Computed values

According to r2SCAN, YRu2P2 (I4/mmm) has a conventional cell volume of 155.6 Å³ and a number of atoms in the cell of 10.

At the r2SCAN level, Ca4Rh2Zn3 (C2/m) shows a volume of the unit cell of 420.3 Å³ and a number of formula units Z of 2.